DFT results

Ba2YMnS5 [Cmc21] was studied in r2SCAN+rVV10, where its principal EFG component V_zz at the Y site equals 3.31 ×10²¹ V/m², its η of the EFG at Y equals 0.16, its principal EFG component V_zz at the Mn site equals 7.79 ×10²¹ V/m², its η of the EFG at Mn equals 0.37, its absolute value of eQV_zz/h at the manganese nucleus equals 62.2 MHz and its highest Mn NQR frequency equals 18.2 MHz.

Cu3Mo2O10 [P21/c] was studied in r2SCAN, where its principal EFG component V_zz at the Mo site equals 2.57 ×10²¹ V/m², its η of the EFG at Mo equals 0.55, its absolute value of eQV_zz/h at the molybdenum nucleus equals 1.36 MHz and its highest Mo NQR frequency equals 0.389 MHz.

Within r2SCAN, TiHg [P4/mmm] is found to have a principal EFG component V_zz at the Ti site of 2.10 ×10²¹ V/m², a η of the EFG at Ti of 0.00, an absolute value of eQV_zz/h at the titanium nucleus of 12.6 MHz and a highest Ti NQR frequency of 2.69 MHz.

Within r2SCAN+U, Cs2KFeF6 double perovskite is found to have a principal EFG component V_zz at the Cs site of 0.00 ×10²¹ V/m², a principal EFG component V_zz at the K site of 0.00 ×10²¹ V/m², a principal EFG component V_zz at the Fe site of 0.00 ×10²¹ V/m², a principal EFG component V_zz at the F site of 5.77 ×10²¹ V/m² and a η of the EFG at F of 0.00.

Within r2SCAN, tetragonal GdYCu2O2Te2 [P4mm, no. 99] is found to have a principal EFG component V_zz at the Cu site of -0.66 ×10²¹ V/m², a η of the EFG at Cu of 0.30, an absolute value of eQV_zz/h at the copper nucleus of 3.51 MHz, a highest Cu NQR frequency of 1.78 MHz, a principal EFG component V_zz at the O site of 0.37 ×10²¹ V/m² and a η of the EFG at O of 0.78.

LaMn3Rh4O12 [Im-3] was studied in r2SCAN+U, where its principal EFG component V_zz at the La site equals 0.00 ×10²¹ V/m², its principal EFG component V_zz at the Mn site equals 11.5 ×10²¹ V/m², its η of the EFG at Mn equals 0.25, its absolute value of eQV_zz/h at the manganese nucleus equals 91.4 MHz, its highest Mn NQR frequency equals 27.1 MHz and its principal EFG component V_zz at the Rh site equals -4.10 ×10²¹ V/m².

Within r2SCAN, rhombohedral AgOsF6 [R-3, no. 148] is found to have a principal EFG component V_zz at the Ag site of -1.21 ×10²¹ V/m², a η of the EFG at Ag of 0.08, a principal EFG component V_zz at the F site of 14.1 ×10²¹ V/m² and a η of the EFG at F of 0.14.

Within r2SCAN, orthorhombic MoPt2Cu [Pmmm, no. 47] is found to have a principal EFG component V_zz at the Mo site of -2.05 ×10²¹ V/m², an absolute value of eQV_zz/h at the molybdenum nucleus of 1.09 MHz, a highest Mo NQR frequency of 0.327 MHz, a principal EFG component V_zz at the Cu site of -1.33 ×10²¹ V/m² and a η of the EFG at Cu of 0.87.

orthorhombic Y7C2Sb3 [Cmmm, no. 65] was studied in r2SCAN, where its principal EFG component V_zz at the C site equals -0.48 ×10²¹ V/m² and its η of the EFG at C equals 0.95.

tetragonal La2MgIr2 [P4/mbm, no. 127] was studied in r2SCAN, where its principal EFG component V_zz at the La site equals -6.48 ×10²¹ V/m², its absolute value of eQV_zz/h at the lanthanum nucleus equals 32.3 MHz, its highest La NQR frequency equals 6.62 MHz, its principal EFG component V_zz at the Mg site equals 1.82 ×10²¹ V/m² and its η of the EFG at Mg equals 0.00.

La2TiPd4Sb3 [P-4m2] was studied in r2SCAN, where its principal EFG component V_zz at the La site equals -4.73 ×10²¹ V/m², its η of the EFG at La equals 0.41, its absolute value of eQV_zz/h at the lanthanum nucleus equals 23.6 MHz, its highest La NQR frequency equals 4.97 MHz, its principal EFG component V_zz at the Ti site equals -0.58 ×10²¹ V/m² and its η of the EFG at Ti equals 0.00.

Within r2SCAN+rVV10, monoclinic KNaZnS2 [C2/c, no. 15] is found to have a principal EFG component V_zz at the K site of -1.86 ×10²¹ V/m², a η of the EFG at K of 0.97, an absolute value of eQV_zz/h at the potassium nucleus of 2.71 MHz, a highest K NQR frequency of 1.55 MHz, a principal EFG component V_zz at the Na site of 0.73 ×10²¹ V/m² and a η of the EFG at Na of 0.53.